First-principles data

| Formula | Method | ρ [g/cc] | Decomposition energy (negative if stable) [meV/atom] | measured |
|---|---|---|---|---|
| monoclinic NaSbS2 | rev-vdW-DF2 | 3.65 | -59 | NaSbS2 (β, NaCl type, high-temperature modification, Fm-3m): density 3.6 g/cm³ (X-ray density) |